First-principles data

Ba3Zn2In2Ge4 (space group P-3m1) by DFT (r2SCAN) -> reflectance at 450 nm 46 %, reflectance at 550 nm 45 %, reflectance at 633 nm 45 %, reflectance at 650 nm 47 %
Zn6Au6Sc (space group Immm, No. 71) by DFT (r2SCAN) -> reflectance at 450 nm 60 %, reflectance at 550 nm 65 %, reflectance at 633 nm 70 %, reflectance at 650 nm 70 %
Al3ZnCu12 (space group P4/mmm, No. 123) by DFT (r2SCAN) -> reflectance at 450 nm 49 %, reflectance at 550 nm 48 %, reflectance at 633 nm 89 %, reflectance at 650 nm 91 %
RhLaP (space group P213, No. 198) by DFT (r2SCAN) -> reflectance at 450 nm 46 %, reflectance at 550 nm 54 %, reflectance at 633 nm 51 %, reflectance at 650 nm 51 %
Sn8Sr (space group I4/mmm, No. 139) by DFT (r2SCAN) -> reflectance at 450 nm 78 %, reflectance at 550 nm 76 %, reflectance at 633 nm 75 %, reflectance at 650 nm 74 %
TiBiS2 (space group P3m1, No. 156) by r2SCAN+rVV10 -> reflectance at 450 nm 47 %, reflectance at 550 nm 41 %, reflectance at 633 nm 47 %, reflectance at 650 nm 47 %
PtSrP2 (space group Cmcm, No. 63) by DFT (r2SCAN) -> reflectance at 450 nm 36 %, reflectance at 550 nm 37 %, reflectance at 633 nm 38 %, reflectance at 650 nm 39 %
Al6VNb (space group P4/mmm, No. 123) by DFT (r2SCAN) -> reflectance at 450 nm 58 %, reflectance at 550 nm 55 %, reflectance at 633 nm 53 %, reflectance at 650 nm 53 %
Ir4MoTi5 (space group P4/mmm, No. 123) by DFT (r2SCAN) -> reflectance at 450 nm 50 %, reflectance at 550 nm 53 %, reflectance at 633 nm 54 %, reflectance at 650 nm 55 %
ZnAu4AgMg2 (space group P4/mmm, No. 123) by DFT (r2SCAN) -> reflectance at 450 nm 81 %, reflectance at 550 nm 81 %, reflectance at 633 nm 78 %, reflectance at 650 nm 79 %
Al3Ni4Hf (space group P4/mmm, No. 123) by DFT (r2SCAN) -> reflectance at 450 nm 46 %, reflectance at 550 nm 44 %, reflectance at 633 nm 43 %, reflectance at 650 nm 43 %
Ir4BiS8 (space group C2/m, No. 12) by DFT (r2SCAN) -> reflectance at 450 nm 45 %, reflectance at 550 nm 45 %, reflectance at 633 nm 44 %, reflectance at 650 nm 43 %